DFT results

formula  symmetry  case  method  calculated Eg [eV]  lab value
monoclinic ordered CdTe0.2S0.8  #8  -  HSE  1.3  CdTe0.2S0.8 (alloy, wurtzite, P63mc): optical gap = 2.0 eV (film, direct allowed transition, optical transmission)
tetragonal Tl2ZnSe4  #111  -  HSE  0.9  -
hexagonal WNiN2  #194  -  r²SCAN  0.0  -
trigonal LuBaP2O8  #164  biaxially strained by -2% in the (0001) plane  HSE  0.0  -
Y2IrO6  P21/c  -  r²SCAN  0.7  -
triclinic BiF4  #1  -  CAM-B3LYP  5.0  -
ZnAlGaO4  #227  random-alloy phase  HSE  5.2  -
Ba2RhPdSn4  Amm2  at 6 GPa  r²SCAN  0.0  -